Computed values

Fe2As2O7 (space group C2/m) by r²SCAN (remark: doubtful: it relaxed to a cell whose proportions differ from the given one's by over 8%) => conventional cell volume (22 atoms) 266.2 Å³
CdZnS2 (space group Pmn21) by PBEsol => conventional cell volume 174.1 Å³, number of atoms in the cell 8, volume per atom 21.76 Å³
Ti4C3S (space group P63/mmc) by r²SCAN => conventional cell volume (16 atoms) 180.6 Å³, volume per atom 11.29 Å³
CoPt4Ni3 (space group I4/mmm) by PBEsol => conventional cell volume 205.9 Å³, number of atoms in the cell 16